Computed values

Task: estimate the r2SCAN+rVV10 result for K2MgPu2Se6 (C2/m).
Answer: cell volume V (22 atoms) 665.3 Å³

Q: What does DFT-r2SCAN give for AlLa2Ni4Si3 (P-4m2)?
A: The unit cell volume is 163.8 Å³ and the number of atoms in the cell is 10.

Q: What does PET-OMat-S (machine-learned potential) give for CsAgBr3 (I4/mmm)?
A: The cell volume V is 701.1 Å³ and the number of formula units Z is 4.

Q: What does PBE0 give for BaF6Sr2 (Immm)?
A: The unit-cell volume is 314.8 Å³ and the number of atoms in the cell is 18.